Computed values

compound; symmetry; case; method; remark; result
In4YLi3; R-3m, #166; -; r²SCAN, intrinsic part, bands filled at 300 K; -; "collinear spin Hall conductivity from r2SCAN with spins parallel to the spin current 72 ħ/e S/cm; r2SCAN SHC 156 ħ/e S/cm"
Fe2HgRbCl8; C2/m, #12; -; r²SCAN+U+rVV10 shifted to the HSE06 gap; -; "refractive index in the long-wavelength limit 2.09; high-frequency relative permittivity 4.38; 589 nm refractive index 1.31; Δn (long-wavelength limit) 0.209; birefringence at 589 nm 1.032; direct optical absorption onset E_onset at 1 μm⁻¹ 1.39 eV"
FeCdAgF6; P4_2nm, #102; -; r²SCAN+U; -; "average Ag Bader charge 0.82 e; average Cd Bader charge 1.54 e; average Fe Bader charge 2.14 e; average F Bader charge -0.75 e"
CuZrF6·4H2O; P2_1/c, #14; -; r²SCAN+rVV10 shifted to the HSE06 gap; -; "direct optical absorption onset E_onset at 1 μm⁻¹ 7.40 eV; theoretical absorption onset relative to the band gap 2.42 eV; direct optical absorption onset E_onset at 10 μm⁻¹ 7.49 eV; linear absorption coefficient (direct transitions, 589 nm) 0.00 per μm; theoretical maximum power conversion efficiency of a 0.5 μm thick solar cell from direct absorption 0.0 %"
Al–Si–O glass (25 at.% Al, 12.5 at.% Si and 62.5 at.% O); -; Co_Al, mean over sites; HSE06; "this method failed its lab check; a learned potential made the glass; HSE06 spreads holes too much in silica; often metastable"; "(-/2-) defect level above the top of the valence band 6.03 eV; (-/2-) defect level below the bottom of the conduction band -0.29 eV"
Ga6Ni4Y; P-6m2, #187; (10-10) slab, another cut, no spin; r2SCAN; -; surface energy per unit area 1.43 J m-2
Pb(111) on LaAlO3(11−20) (rhombohedral perovskite structure); -; -; r²SCAN+rVV10; this method failed a lab check: a work of adhesion's change between two substrates; "W_sep 0.49 J m-2; W_adh (upper limit 2 × metal surface energy) 0.49 J m-2; θc 86 deg"
NH4In(HPO3)2; P63mc; -; r2SCAN; signs depend on the cell's orientation; "SHG coefficient d33 0.23 pm/V; SHG coefficient d31 0.06 pm/V"
Ga3Zr2Mg3; Pmmm, #47; Ag_Mg (site 1 of 3), 1 in 12; LDA; -; D(E) averaged from about 0.4 eV below to about 0.4 eV above EF 0.356 states/eV per atom
ZnMg3Se4; P-43m, #215; -; HSE06; -; "photon energy at which the absorption coefficient reaches 10 μm⁻¹ 4.287 eV; reflectance R at λ = 589 nm 14.49 %; 589 nm refractive index 2.229; imaginary part of the refractive index at 589 nm 0.000; 193 nm refractive index 2.817; imaginary part of the refractive index at 193 nm 1.601"
Ca4SrO5; C2/m, #12; Sr_Ca, site 4i at 0.4 0 0.6, in the growth that favours it most; r²SCAN with HSE06 band edges; -; midgap formation energy 0.18 eV
Pt2RhCoLa6; R3, #146; -; r2SCAN; -; ρ_calc 7.70 g/cm³